DFT results

| Crystal | Symmetry | Theory | Result |
|---|---|---|---|
| ordered In0.5Al0.5N | P3m1 | PBEsol | volume of the unit cell 51.66 Å³; number of atoms in the cell 4 |
| Lu3Hf4Nb3O20 | C2/c | r²SCANh | volume of the unit cell 1378 Å³; number of formula units Z 4 |